Formula & Space group & System & Functional & Result \\
\hline
InSnSbSe & R3m & electrons & HSE06 with spin–orbit coupling & thermoelectric power at 300 K and a carrier density of 1e+18 cm⁻³ 27 uV/K; thermoelectric power at 300 K and a carrier density of 1e+19 cm⁻³ 22 uV/K; thermoelectric power at 300 K and a carrier density of 1e+20 cm⁻³ -20 uV/K \\
RbTlSe & P3m1 & - & r2SCAN+rVV10 & formation energy relative to the convex hull 42 meV atom⁻¹; atomisation energy per atom 2.81 eV atom⁻¹; crystal density 5.65 g/cm^3; E$_{form}$ (SOC) -0.824 eV atom⁻¹ \\
SrAc2H4S2 & I4/mmm & - & r²SCAN & Sr phonon band center 114 cm-1; Ac phonon band center 92 cm-1; H phonon band center 804 cm-1; S phonon band center 212 cm-1 \\
Mo-Zn compound MoZn$_6$ & Fm$\bar{3}$m, No. 225 & - & r²SCAN & orbital-resolved DOS at E$_F$ for Mo 4d (eV⁻¹ per Mo atom) 1.83; orbital-resolved DOS at E$_F$ for Zn 3d (eV⁻¹ per Zn atom) 0.015 \\